Calculated properties

tetragonal LLF; r2SCAN; cell volume V 276.5 Å³; number of atoms in the cell 24
MgGaAlTe3Se (space group P1); r2SCAN+rVV10; cell volume V (Z = 1) 211.9 Å³
tetragonal CrF6FeRb2 (space group I4/mmm); r2SCAN+U; cell volume V 301.8 Å³; number of atoms in the cell 20; volume per atom 15.09 Å³
triclinic BCCo2O6 (space group P-1); r2SCAN; cell volume V (20 atoms) 175.6 Å³
cubic Ag6AsO8P (space group P23); r2SCAN; cell volume V (16 atoms) 225.0 Å³; volume per atom 14.06 Å³
KYIn2Cl6 (space group R3); BEEF-vdW; cell volume V (hexagonal axes) 1046 Å³; number of formula units Z 3
orthorhombic Al2RhW (space group Cmmm); r2SCAN; cell volume V 114.4 Å³; number of formula units Z 2
monoclinic CrO6S2 (space group P2_1/c); PBE+U; cell volume V 263.7 Å³; number of formula units Z 2